First-principles data

According to r2SCAN+rVV10, cadmium silicon diphosphide in #122 has a cell volume V (Z = 4) of 336.2 Å³ and a volume per atom of 21.01 Å³.
At the MACE-MPA-0+D3(BJ) (machine-learned potential) level, Mg<sub>2</sub>LaTaO<sub>6</sub> in #14 shows a cell volume V (Z = 2) of 248.0 Å³ and a volume per atom of 12.40 Å³.
According to r2SCAN0, sodium hexafluorozirconate(IV) in #162 has a cell volume V (Z = 1) of 122.8 Å³.
At the r²SCAN level, Hf<sub>4</sub>MoSi<sub>3</sub> in #140 shows a cell volume V of 549.6 Å³ and a number of formula units Z of 4.
According to PBEsol, H<sub>2</sub>CuSiO<sub>4</sub> in #6 has a cell volume V (8 atoms) of 60.49 Å³ and a volume per atom of 7.561 Å³.
At the PBEsol level, ZrNiGa in #189 shows a cell volume V of 137.2 Å³ and a number of formula units Z of 3.
At the HSE06 level, Ca<sub>2</sub>MgPd<sub>2</sub> in #71 shows a cell volume V (10 atoms) of 230.5 Å³.
According to PBEsol, SrTcRhSi<sub>2</sub> in #129 has a cell volume V of 177.1 Å³, a number of atoms in the cell of 10 and a volume per atom of 17.71 Å³.